DFT results

r2SCAN+U, under hydrostatic pressure gives 2H-SrNiO3 a hydrostatic bulk modulus of 105.6 GPa.